Calculated properties

AgTaO3 (R3c), at 300 K
functional: r²SCAN
median speed (heat carriers): 2.9 km/s

BaMn$_{2}$O$_{4}$ (P2$_{1}$/m), at 300 K
functional: r2SCAN+U
median speed (heat carriers along the worst direction): 2.3 km/s
median lifetime (heat carriers along the worst direction): 12 ps

Ge$_{2}$TeSe (Pmc2$_{1}$), at 300 K
functional: r2SCAN+rVV10
median speed (heat carriers along the worst direction): 1.2 km/s
median lifetime (heat carriers along the worst direction): 4.8 ps

RbCrSe2 (R3m), at 300 K
functional: r²SCAN
median speed (heat carriers along the worst direction): 1.6 km/s
median lifetime (heat carriers along the worst direction): 12 ps

AsSeI (P2$_{1}$/c), at 300 K
functional: r2SCAN+rVV10
median speed (heat carriers along the worst direction): 0.81 km/s
median lifetime (heat carriers along the worst direction): 16 ps

AgAlSi3O8 (P-1), at 300 K
functional: r²SCAN
median speed (heat carriers): 1.9 km/s

ScNb$_{3}$(PO$_{4}$)$_{6}$ (R3), at 300 K
functional: r²SCAN
median speed (heat carriers): 2.6 km/s

shirokshinite (KNaMg$_{2}$Si$_{4}$O$_{10}$F$_{2}$), at 600 K
functional: r²SCAN
median speed (heat carriers along the best direction): 3.4 km/s
median lifetime (heat carriers along the best direction): 0.85 ps

Ba$_{2}$AlGeP (P2$_{1}$/m), at 600 K
functional: r2SCAN+rVV10
median speed (heat carriers along the best direction): 1.5 km/s
median lifetime (heat carriers along the best direction): 4.7 ps

Fe$_{2}$(SeO$_{3}$)$_{3}$ (P6$_{3}$/m), at 300 K
functional: r2SCAN+U
median speed (heat carriers along the worst direction): 1.4 km/s
median lifetime (heat carriers along the worst direction): 18 ps

MoTeS (R3m), at 300 K
functional: r2SCAN+rVV10
median speed (heat carriers along the worst direction): 1.5 km/s
median lifetime (heat carriers along the worst direction): 99 ps

BiTeSe (C2/m), at 300 K
functional: r2SCAN+rVV10
median speed (heat carriers along the worst direction): 1.0 km/s
median lifetime (heat carriers along the worst direction): 19 ps

rucklidgeite (PbBi$_{2}$Te$_{4}$) (R$\bar{3}$m), at 300 K
functional: r2SCAN+rVV10
median speed (heat carriers along the best direction): 0.89 km/s
median lifetime (heat carriers along the best direction): 14 ps

NiBr2 (R-3m), at 600 K
functional: r2SCAN+U+rVV10
median speed (heat carriers along the worst direction): 1.2 km/s
median lifetime (heat carriers along the worst direction): 13 ps

CdI2-type SiS2 (P-3m1), at 600 K
functional: r2SCAN+rVV10
median speed (heat carriers along the worst direction): 2.3 km/s
median lifetime (heat carriers along the worst direction): 29 ps

Cs$_{2}$AgNbS$_{4}$ (Fddd), at 300 K
functional: r2SCAN+rVV10
median speed (heat carriers along the worst direction): 0.97 km/s
median lifetime (heat carriers along the worst direction): 15 ps

MgSbAsO$_{6}$ (P$\bar{3}$1c), at 300 K
functional: r²SCAN
median speed (heat carriers along the worst direction): 2.2 km/s
median lifetime (heat carriers along the worst direction): 13 ps

CsMgSb (P4/nmm), at 300 K
functional: r2SCAN+rVV10
median speed (heat carriers along the worst direction): 0.83 km/s
median lifetime (heat carriers along the worst direction): 15 ps

Ga5P3Se2S (Pmm2), at 600 K
functional: r²SCAN
median speed (heat carriers along the best direction): 1.9 km/s
median lifetime (heat carriers along the best direction): 27 ps

CdI2-type TiCl$_{2}$ (P$\bar{3}$m1), at 300 K
functional: r2SCAN+U+rVV10
median speed (heat carriers along the worst direction): 1.2 km/s
median lifetime (heat carriers along the worst direction): 17 ps

CuAl2AsSe2 (I-4m2), at 300 K
functional: r²SCAN
median speed (heat carriers along the worst direction): 2.3 km/s
median lifetime (heat carriers along the worst direction): 86 ps

Zn$_{4}$B$_{6}$O$_{12}$Te (I$\bar{4}$3m), at 300 K
functional: r²SCAN
median speed (heat carriers): 3.7 km/s

CsNiPdF$_{5}$ (Imma), at 300 K
functional: r2SCAN+U
median speed (heat carriers along the best direction): 1.3 km/s
median lifetime (heat carriers along the best direction): 0.75 ps

V$_{3}$As$_{2}$O$_{9}$ (P4bm), at 600 K
functional: r2SCAN+U+rVV10
median speed (heat carriers along the best direction): 3.2 km/s
median lifetime (heat carriers along the best direction): 7.7 ps

RbCr$_{5}$S$_{8}$ (C2/m), at 600 K
functional: r²SCAN
median speed (heat carriers along the best direction): 2.1 km/s
median lifetime (heat carriers along the best direction): 2.6 ps

Al$_{5}$P$_{3}$S$_{3}$ (Pmm2), at 300 K
functional: r²SCAN
median speed (heat carriers along the best direction): 2.8 km/s
median lifetime (heat carriers along the best direction): 30 ps

BiMn$_{2}$O$_{2}$(PO$_{4}$) (Pnma), at 300 K
functional: r2SCAN+U
median speed (heat carriers along the best direction): 1.8 km/s

BaFeRhO$_{6}$ (P312), at 300 K
functional: r2SCAN+U
median speed (heat carriers along the best direction): 2.1 km/s
median lifetime (heat carriers along the best direction): 7.2 ps